According to SevenNet-0 (machine-learned potential), Si3GeN4O2 (P1) has a unit-cell volume of 126.4 Å³ and a number of atoms in the cell of 10.

According to HSE06, vacancy-ordered double perovskite rubidium hexabromoplatinate (Fm-3m) has a volume of the conventional unit cell of 1214 Å³ and a number of formula units Z of 4.

At the PET-OMAD-S (machine-learned potential) level, LiNi3H4 (Pm-3m) shows a conventional cell volume (8 atoms) of 48.76 Å³.

According to MACE-MPA-0+D3(BJ) (machine-learned potential), Pb2HfTiO6 (I4mm) has a unit cell volume of 268.1 Å³ and a number of atoms in the cell of 20.

According to LDA, CdAgPO4 (Cmcm) has a volume of the unit cell (Z = 4) of 335.9 Å³ and a volume per atom of 12.00 Å³.

According to revPBE, trigonal magnesium arsenide has a unit cell volume of 111.2 Å³, a number of formula units Z of 1 and a volume per atom of 22.24 Å³.

At the PBE+D3(BJ) level, VWP2Cl2 (P-6m2) shows a volume of the conventional unit cell of 96.62 Å³ and a number of atoms in the cell of 6.

According to r2SCAN, Ag24RuSb7O32 (C2) has a unit cell volume (128 atoms) of 1774 Å³ and a volume per atom of 13.86 Å³.

According to MACE-MPA-0 (machine-learned potential), In2GaAlO6 (Cm) has a cell volume V of 245.8 Å³, a number of formula units Z of 2 and a volume per atom of 12.29 Å³.

According to r2SCAN, Hf6C5O (C2/m) has a unit cell volume of 297.4 Å³ and a number of formula units Z of 2.

At the revTPSS level, WAl12 (Im-3) shows a unit cell volume of 426.1 Å³ and a number of atoms in the cell of 26.

According to r2SCAN, LaNiMn2N3 (Immm) has a volume of the conventional unit cell of 997.1 Å³, a number of formula units Z of 12 and a volume per atom of 11.87 Å³.

At the r2SCAN+D4 level, Ti2Te3 (R3m) shows a unit cell volume (hexagonal axes, Z = 3) of 396.6 Å³.

According to rev-vdW-DF2, 4H(a)-tantalum diselenide has a unit cell volume of 262.3 Å³ and a number of formula units Z of 4.

At the PBE level, rock salt titanium nitride shows a volume of the unit cell of 76.83 Å³ and a number of formula units Z of 4.

According to r2SCAN, CsZn4SnAs2 (P4/mmm) has a unit cell volume (8 atoms) of 192.4 Å³.

According to PBEsol, Sr3RuS6 (R-3c) has a cell volume V (hexagonal axes, 60 atoms) of 1272 Å³.

According to MACE-MPA-0 (machine-learned potential), MoCr3 (Cmcm) has a volume of the conventional unit cell (Z = 4) of 207.0 Å³.

According to LDA, SiGe (R-3m) has a unit cell volume (hexagonal axes) of 251.4 Å³ and a number of formula units Z of 6.

At the r2SCAN level, ScGe2 (P21/m) shows a volume of the conventional unit cell of 110.5 Å³, a number of atoms in the cell of 6 and a volume per atom of 18.42 Å³.

At the PET-OMat-S (machine-learned potential) level, MoWCoAl6 (P2) shows a unit cell volume of 132.3 Å³ and a number of formula units Z of 1.

At the r2SCAN level, MnRhP (P-62m) shows a conventional cell volume of 120.2 Å³, a number of formula units Z of 3 and a volume per atom of 13.36 Å³.

According to PBEsol, LaPtAs (I4_1md) has a unit cell volume (Z = 4) of 265.0 Å³.

According to r2SCAN+rVV10, Sn4TeS3 (Pm) has a volume of the conventional unit cell of 214.2 Å³, a number of formula units Z of 1 and a volume per atom of 26.77 Å³.

According to r2SCAN, monoclinic UFeGe (P2_1/m) has a unit-cell volume (12 atoms) of 215.8 Å³.

According to rev-vdW-DF2, HSi2O3Br (P1) has a unit cell volume (Z = 1) of 129.4 Å³.

At the r2SCAN level, Sn3P4 (P-43m) shows a unit cell volume of 177.6 Å³ and a number of atoms in the cell of 7.

At the r2SCAN level, MgCr3VS8 (R3m) shows a volume of the unit cell (hexagonal axes, 39 atoms) of 733.2 Å³.

According to LDA, Mg2Zn2SeTe3 (P-4m2) has a volume of the conventional unit cell of 224.8 Å³ and a number of formula units Z of 1.

At the r2SCAN level, Ag3GaAl2 (P2_1/m) shows a unit cell volume (12 atoms) of 199.6 Å³.

At the PBEsol level, Ga7P3Sb4 (R3m) shows a cell volume (hexagonal axes, Z = 3) of 1042 Å³ and a volume per atom of 24.80 Å³.

According to PBEsol, dimolybdenum nitride (R-3m) has a unit cell volume (hexagonal axes, 9 atoms) of 105.5 Å³.